Formula  Space group  Theory  Result
niobium indium carbide (Nb2InC)  R3m  PBEsol  unit cell volume (hexagonal axes) 185.2 Å³; number of atoms in the cell 12; volume per atom 15.44 Å³
SrCaDySbO6  F-43m  PBE  unit cell volume (Z = 4) 585.7 Å³
Ga5H9  I4mm  r2SCAN+D3(BJ)  unit cell volume (28 atoms) 448.6 Å³
zinc-blende indium(III) antimonide  -  PET-OMat-S (machine-learned potential)  unit cell volume 292.0 Å³; number of formula units Z 4